BaScCu$_{2}$Ge$_{2}$ (barium scandium copper germanide) [P-3m1, #164], using the BaYCu$_{2}$Ge$_{2}$ cell parameters; r2SCAN; phonon-limited basal-plane resistivity at 300 K: 34.40 micro-ohm cm; phonon resistivity ρ$_{ph}$ parallel to c at T = 300 K: 78.34 micro-ohm cm; e-ph coupling constant: 0.430; mean free path of electrons at 300 K: 7.572 nm
TmCsSiS₄ [P2₁2₁2₁, no. 19]; HSE06 (remark: 4f levels left out); calculated bandgap: 3.99 eV
intermetallic Mo$_{2}$Ru [I4/mmm, #139], using the Ta$_{2}$Ru cell parameters; PET-MAD-S 1.6 (machine-learned potential) (remark: without LO-TO splitting); highest-frequency Γ mode without LO–TO splitting: 241 cm^-1
HfAlSi (hafnium aluminum silicide) [Cmcm, #63]; r2SCAN; Hf-5d N(E$_{F}$) per eV per Hf atom: 0.73; Al-3p N(E$_{F}$) per eV per Al atom: 0.26; Si-3p N(E$_{F}$) per eV per Si atom: 0.084
intermetallic Ta$_{3}$Mn$_{2}$Fe [P4/mmm, #123]; r2SCAN; saturation magnetisation μ_0M_s: 0.11 T; DOS spin polarization at E$_{F}$: 63 %
CoAuS$_{2}$ (cobalt gold sulfide) [R-3m, #166]; r2SCAN; average Co vibrational frequency ω$_{av}$: 271 cm^-1; average Au vibrational frequency ω$_{av}$: 76 cm^-1; average S vibrational frequency ω$_{av}$: 336 cm^-1
SrZrF6 [Cmme]; PBEsol; static dielectric constant: 11.6
TiNbMoPt [F-43m]; SevenNet-l3i5 (machine-learned potential); lowest zone-center optical phonon frequency (negative if imaginary): 86.76 cm^-1
Zr4AuZn3 [Pmm2]; r2SCAN; Fermi-level density of states g(E$_{F}$) in the presence of SOC: 0.85 per eV per atom
Mg$_{4}$TeSe$_{3}$ [R3m, #160]; r2SCAN+rVV10 and r2SCAN; second-order elastic constant C$_{11}$: 73.7 GPa; second-order elastic constant C$_{12}$: 35.7 GPa; second-order elastic constant C$_{13}$: 31.1 GPa; second-order elastic constant C$_{33}$: 79.5 GPa; second-order elastic constant C$_{44}$: 13.4 GPa; second-order elastic constant C$_{14}$: 6.7 GPa
La$_{4}$Sb$_{2}$O [I4/mmm, #139]; r2SCAN+rVV10; imaginary dielectric function ε$_{2}$ (interband only) at 3 eV: 7.7; imaginary dielectric function ε$_{2}$ (interband only) at 5 eV: 7.5
SrS$_{3}$ (strontium sulfide) [P-42$_{1}$m, #113]; r2SCAN; c$_{13}$: 18.91 GPa; c$_{33}$: 74.50 GPa; c$_{44}$: 22.56 GPa; ν (Hill average): 0.250; polycrystalline longitudinal elastic wave velocity v$_{l}$: 4.779 km s⁻¹; speed of sound (shear waves, polycrystal): 2.761 km s⁻¹
intermetallic ZrTi$_{4}$ [I4/m, #87], (100) facet, 13.1 Å thick layer; HSEsol; calculated bandgap: 0.00 eV
AlGaN2 [R3m], +0.8% biaxial strain in the (0001) plane; PBEsol (remark: without LO-TO splitting); highest-frequency Γ mode without LO–TO splitting: 770 cm^-1
La$_{3}$Ir$_{2}$Pt$_{2}$Ge$_{4}$ (lanthanum iridium platinum germanide) [Immm, #71]; r2SCAN; number of electrons in occupied 5d states per La atom: 2.0; occupied La 5d band center relative to the Fermi level: -2.83 eV; number of electrons in occupied 4f states per La atom: 0.2; occupied La 4f band center relative to the Fermi level: -2.06 eV; number of electrons in occupied 5d states per Ir atom: 8.0; occupied Ir 5d band center relative to the Fermi level: -3.23 eV
AuCu/AlN(0001) interface; r2SCAN with HSE06 band edges (remark: this method failed its lab check); Schottky barrier height for electrons: 2.36 eV; Schottky barrier height for holes: 3.24 eV